DFT results

According to DFT (r2SCAN), orthorhombic Mg2OSe in Pmmn, orthorhombic (for T = 600 K) has a phonon thermal conductivity (κph) of 3.9 W m⁻¹ K⁻¹, an isotope-pure lattice thermal conductivity (LTC) of 4.0 W m⁻¹ K⁻¹, a phonon thermal conductivity κph in grains of size 100 nm of 3.2 W m⁻¹ K⁻¹, a lattice thermal diffusivity αL of 1.5 mm²/s, a ρc_v of 2.62 MJ/(m³ K) and a specific-heat-weighted anharmonic phonon linewidth in percent of frequency of 4.7.

At the r2SCAN+rVV10 level, monoclinic Se2S in C2, monoclinic (for T = 600 K) shows a phonon thermal conductivity (κph) of 0.89 W m⁻¹ K⁻¹, an isotope-pure lattice thermal conductivity (LTC) of 0.89 W m⁻¹ K⁻¹, a phonon thermal conductivity κph in grains of size 100 nm of 0.80 W m⁻¹ K⁻¹, a lattice thermal diffusivity αL of 0.57 mm²/s, a ρc_v of 1.56 MJ/(m³ K) and a specific-heat-weighted anharmonic phonon linewidth in percent of frequency of 7.8.

At the r2SCAN+rVV10 level, monoclinic Cs2Y2PaSe6 in C2/m, monoclinic (for T = 300 K) shows a phonon thermal conductivity along the a axis of 1.8 W m⁻¹ K⁻¹, a κL along b of 1.7 W m⁻¹ K⁻¹ and a κL along c of 1.0 W m⁻¹ K⁻¹.

At the r2SCAN+rVV10 level, Ba2MgAs2 in Cmc21 (at 600 K) shows a phonon thermal conductivity (κph) of 1.1 W m⁻¹ K⁻¹, an isotope-pure lattice thermal conductivity (LTC) of 1.1 W m⁻¹ K⁻¹, a phonon thermal conductivity κph in grains of size 100 nm of 0.82 W m⁻¹ K⁻¹, a lattice thermal diffusivity αL of 0.83 mm²/s, a ρc_v of 1.27 MJ/(m³ K) and a specific-heat-weighted anharmonic phonon linewidth in percent of frequency of 4.0.